Computed values

| Compound | Space group | Theory | Result |
|---|---|---|---|
| PaCs₂OI₅ | #107 | r²SCAN+rVV10 | 2p orbital population per O atom (occupied states) 4.3; mean energy of the filled oxygen 2p states measured from the valence band edge -3.12 eV; 5p orbital population per I atom (occupied states) 5.3; mean energy of the filled iodine 5p states measured from the valence band edge -1.30 eV |
| C₁₇H₁₁AuClN₅Pt | #36 | r²SCAN+rVV10 | 5d orbital population per Pt atom (occupied states) 8.4; mean energy of the filled platinum 5d states measured from the valence band edge -2.46 eV; 5d orbital population per Au atom (occupied states) 9.4; mean energy of the filled gold 5d states measured from the valence band edge -2.63 eV; 2p orbital population per C atom (occupied states) 2.6; mean energy of the filled carbon 2p states measured from the valence band edge -5.27 eV |
| PaHgRbCl₆ | #163 | r²SCAN+rVV10 | 4p orbital population per Rb atom (occupied states) 6.0; mean energy of the filled rubidium 4p states measured from the valence band edge -10.59 eV; 5d orbital population per Hg atom (occupied states) 10; mean energy of the filled mercury 5d states measured from the valence band edge -4.07 eV; 6d orbital population per Pa atom (occupied states) 2.5; 5f orbital population per Pa atom (occupied states) 1.6 |
| Ti₂GaSr₃O₉ | #164 | r²SCAN | 2p orbital population per O atom (occupied states) 5.0; centroid of the occupied O 2p PDOS (EF = 0) -2.01 eV |
| RbCuF4 | P21/c | r²SCAN | 4p orbital population per Rb atom (occupied states) 6.0; mean energy of the filled rubidium 4p states measured from the valence band edge -8.08 eV; 3d orbital population per Cu atom (occupied states) 8.8; mean energy of the filled copper 3d states measured from the valence band edge -2.61 eV; 2p orbital population per F atom (occupied states) 5.6; mean energy of the filled fluorine 2p states measured from the valence band edge -2.77 eV |
| Mg₄La₃Ca | #47 | r²SCAN | 5d orbital population per La atom (occupied states) 2.8; centroid of the occupied La 5d PDOS (EF = 0) -1.09 eV; 4f orbital population per La atom (occupied states) 0.1; centroid of the occupied La 4f PDOS (EF = 0) -0.61 eV |
| Cu₃Pt₁₂Rh | #123 | r²SCAN | 4d orbital population per Rh atom (occupied states) 8.2; centroid of the occupied Rh 4d PDOS (EF = 0) -2.78 eV; 5d orbital population per Pt atom (occupied states) 9.0; centroid of the occupied Pt 5d PDOS (EF = 0) -3.48 eV; 3d orbital population per Cu atom (occupied states) 9.7; centroid of the occupied Cu 3d PDOS (EF = 0) -2.28 eV |
| C₆H₁₈Cl₃InO₃S₃ | #2 | r²SCAN+rVV10 | 2p orbital population per C atom (occupied states) 3.4; mean energy of the filled carbon 2p states measured from the valence band edge -4.81 eV; 2p orbital population per O atom (occupied states) 4.8; mean energy of the filled oxygen 2p states measured from the valence band edge -3.01 eV; 3p orbital population per S atom (occupied states) 2.7; mean energy of the filled sulfur 3p states measured from the valence band edge -4.27 eV |
| Sr4PbCl10 | I4/m | r²SCAN+rVV10 | 6s orbital population per Pb atom (occupied states) 2.0; mean energy of the filled lead 6s states measured from the valence band edge -5.56 eV; 6p orbital population per Pb atom (occupied states) 1.2; 3p orbital population per Cl atom (occupied states) 5.7; mean energy of the filled chlorine 3p states measured from the valence band edge -1.39 eV |
| GaIn₂Sr₂ | #12 | r²SCAN | 5s orbital population per In atom (occupied states) 1.3; centroid of the occupied In 5s PDOS (EF = 0) -5.31 eV; 5p orbital population per In atom (occupied states) 2.6; centroid of the occupied In 5p PDOS (EF = 0) -1.75 eV; 4s orbital population per Ga atom (occupied states) 1.2; centroid of the occupied Ga 4s PDOS (EF = 0) -6.23 eV |
| GaCoLa₅ | #15 | r²SCAN | 4s orbital population per Ga atom (occupied states) 1.2; centroid of the occupied Ga 4s PDOS (EF = 0) -5.81 eV; 4p orbital population per Ga atom (occupied states) 2.1; centroid of the occupied Ga 4p PDOS (EF = 0) -1.30 eV |
| GaRu₂La₂ | #15 | r²SCAN | 4s orbital population per Ga atom (occupied states) 1.2; centroid of the occupied Ga 4s PDOS (EF = 0) -6.66 eV; 4p orbital population per Ga atom (occupied states) 2.0; centroid of the occupied Ga 4p PDOS (EF = 0) -2.44 eV |
| CuLa₂N | #63 | r²SCAN | 2p orbital population per N atom (occupied states) 3.9; centroid of the occupied N 2p PDOS (EF = 0) -2.79 eV |
| Sn₂Rh₃Sb₂ | #14 | r²SCAN | 5s orbital population per Sb atom (occupied states) 1.6; centroid of the occupied Sb 5s PDOS (EF = 0) -9.73 eV; 5p orbital population per Sb atom (occupied states) 3.1; centroid of the occupied Sb 5p PDOS (EF = 0) -3.51 eV |
| PuLi₂Rb₂O₄ | #12 | r²SCAN+U | 2p orbital population per O atom (occupied states) 5.1; mean energy of the filled oxygen 2p states measured from the valence band edge -2.35 eV |
| AgEu | #62 | r²SCAN | 5d orbital population per Eu atom (occupied states) 1.5; centroid of the occupied Eu 5d PDOS (EF = 0) -1.91 eV; 4f orbital population per Eu atom (occupied states) 6.9; centroid of the occupied Eu 4f PDOS (EF = 0) -0.43 eV; 4d orbital population per Ag atom (occupied states) 9.8; centroid of the occupied Ag 4d PDOS (EF = 0) -5.14 eV |
| PdNi₇ | #187 | r²SCAN | 3d orbital population per Ni atom (occupied states) 8.8; centroid of the occupied Ni 3d PDOS (EF = 0) -2.22 eV; 4d orbital population per Pd atom (occupied states) 9.3; centroid of the occupied Pd 4d PDOS (EF = 0) -3.93 eV |
| Ga₂CaP₂ | #166 | r²SCAN | 4s orbital population per Ga atom (occupied states) 1.1; mean energy of the filled gallium 4s states measured from the valence band edge -7.83 eV; 4p orbital population per Ga atom (occupied states) 1.9; 3p orbital population per P atom (occupied states) 4.1; mean energy of the filled phosphorus 3p states measured from the valence band edge -3.87 eV |
| Pd₂Ba₃O₇ | #139 | r²SCAN | 5p orbital population per Ba atom (occupied states) 5.9; centroid of the occupied Ba 5p PDOS (EF = 0) -10.68 eV; 4d orbital population per Pd atom (occupied states) 7.9; centroid of the occupied Pd 4d PDOS (EF = 0) -3.73 eV; 2p orbital population per O atom (occupied states) 5.1; centroid of the occupied O 2p PDOS (EF = 0) -2.19 eV |
| Ca4NiCo3Si8O24 | P1 | r²SCAN+U | 2p orbital population per O atom (occupied states) 5.2; mean energy of the filled oxygen 2p states measured from the valence band edge -3.88 eV |
| GaLiI₃ | #11 | r²SCAN+rVV10 | 4s orbital population per Ga atom (occupied states) 1.1; mean energy of the filled gallium 4s states measured from the valence band edge -6.06 eV; 4p orbital population per Ga atom (occupied states) 1.8; 5p orbital population per I atom (occupied states) 5.3; mean energy of the filled iodine 5p states measured from the valence band edge -1.60 eV |
| C₃₄H₂₆F₂N₁₀O₄Pd | #2 | r²SCAN+rVV10 | 2p orbital population per N atom (occupied states) 2.9; mean energy of the filled nitrogen 2p states measured from the valence band edge -5.66 eV; 1s orbital population per H atom (occupied states) 0.7; mean energy of the filled hydrogen 1s states measured from the valence band edge -6.57 eV; 2p orbital population per F atom (occupied states) 5.2; mean energy of the filled fluorine 2p states measured from the valence band edge -6.57 eV |
| ordered CaHf₀.₅Zr₀.₅P₂ | #10 | r²SCAN | 5d orbital population per Hf atom (occupied states) 2.8; 4d orbital population per Zr atom (occupied states) 2.8; 3p orbital population per P atom (occupied states) 4.3; centroid of the occupied P 3p PDOS (EF = 0) -2.48 eV |
| C₁₈H₂₈Br₂O₂ | #2 | r²SCAN+rVV10 | 2p orbital population per C atom (occupied states) 2.9; mean energy of the filled carbon 2p states measured from the valence band edge -4.94 eV; 1s orbital population per H atom (occupied states) 0.7; mean energy of the filled hydrogen 1s states measured from the valence band edge -5.10 eV; 2p orbital population per O atom (occupied states) 4.3; mean energy of the filled oxygen 2p states measured from the valence band edge -4.96 eV |
| PdK₂As₂Se₆ | #147 | r²SCAN+rVV10 | 4p orbital population per As atom (occupied states) 2.9; 4p orbital population per Se atom (occupied states) 4.5; mean energy of the filled selenium 4p states measured from the valence band edge -2.54 eV |
| sillenite-type VBi₁₂O₂₀ | - | r²SCAN+U | 6s orbital population per Bi atom (occupied states) 1.7; centroid of the occupied Bi 6s PDOS (EF = 0) -11.24 eV; 6p orbital population per Bi atom (occupied states) 1.4; centroid of the occupied Bi 6p PDOS (EF = 0) -6.28 eV; 3d orbital population per V atom (occupied states) 2.9; centroid of the occupied V 3d PDOS (EF = 0) -6.34 eV |
| C15H18N2O4 | P-1 | r²SCAN+rVV10 | 2p orbital population per C atom (occupied states) 2.7; mean energy of the filled carbon 2p states measured from the valence band edge -5.81 eV; 1s orbital population per H atom (occupied states) 0.7; mean energy of the filled hydrogen 1s states measured from the valence band edge -5.87 eV; 2p orbital population per O atom (occupied states) 4.1; mean energy of the filled oxygen 2p states measured from the valence band edge -5.38 eV |
| AlGa₂Y | #63 | r²SCAN | 3p orbital population per Al atom (occupied states) 2.0; centroid of the occupied Al 3p PDOS (EF = 0) -4.03 eV |
| Nb₄LaNaO₁₂ | #139 | r²SCAN | 2p orbital population per O atom (occupied states) 4.9; mean energy of the filled oxygen 2p states measured from the valence band edge -2.53 eV |
| MoFe₃Ba₄O₁₂ | #123 | r²SCAN+U | 5p orbital population per Ba atom (occupied states) 5.9; mean energy of the filled barium 5p states measured from the valence band edge -10.47 eV; 3d orbital population per Fe atom (occupied states) 5.7; mean energy of the filled iron 3d states measured from the valence band edge -5.86 eV; 4d orbital population per Mo atom (occupied states) 3.4; mean energy of the filled molybdenum 4d states measured from the valence band edge -4.75 eV |
| ZnCuRh₁₄ | #123 | r²SCAN | 4d orbital population per Rh atom (occupied states) 8.2; centroid of the occupied Rh 4d PDOS (EF = 0) -2.96 eV; 3d orbital population per Cu atom (occupied states) 9.7; centroid of the occupied Cu 3d PDOS (EF = 0) -2.66 eV; 3d orbital population per Zn atom (occupied states) 10; centroid of the occupied Zn 3d PDOS (EF = 0) -7.06 eV |
| BaTa2O6 | C2/m | r²SCAN | 5p orbital population per Ba atom (occupied states) 5.9; mean energy of the filled barium 5p states measured from the valence band edge -9.79 eV; 5d orbital population per Ta atom (occupied states) 2.4; mean energy of the filled tantalum 5d states measured from the valence band edge -3.25 eV; 2p orbital population per O atom (occupied states) 5.0; mean energy of the filled oxygen 2p states measured from the valence band edge -2.01 eV |